Computed values

Li3Al2Nb3O12 (R-3); r²SCAN; cell volume (hexagonal axes, Z = 6): 1146 Å³
Sr2PdAlGa2 (P-6m2); HSE06; conventional cell volume: 153.8 Å³; number of atoms in the cell: 6
Ta3O7F (Cmmm); SevenNet-l3i5+D3(BJ) (machine-learned potential); unit cell volume: 269.9 Å³; number of formula units Z: 2
ThOsCl (P-3m1); r2SCAN+rVV10; cell volume: 157.7 Å³; number of atoms in the cell: 6; volume per atom: 26.28 Å³
rock-salt ZrC; AM05; cell volume V (8 atoms): 101.8 Å³
ordered In0.5Al0.5Te (C2/m); HSE06; volume of the unit cell: 229.7 Å³; number of atoms in the cell: 8
NdPt2Pb (P6_3/mmc); r²SCAN; cell volume V (8 atoms): 176.6 Å³
AgCrS2 (R3m); SevenNet-0 (machine-learned potential); volume of the conventional unit cell (hexagonal axes): 222.5 Å³; number of formula units Z: 3
MgSnF6 (Fm-3m); LDA; unit-cell volume (Z = 4): 473.0 Å³
Rb3TaTe4 (P-42_1c); PBE; cell volume V (16 atoms): 726.9 Å³
TaCo4Zn (F-43m); r²SCAN; volume of the conventional unit cell: 294.0 Å³; number of formula units Z: 4; volume per atom: 12.25 Å³
InGa3O6 (Cm); r²SCAN; conventional cell volume: 234.2 Å³; number of formula units Z: 2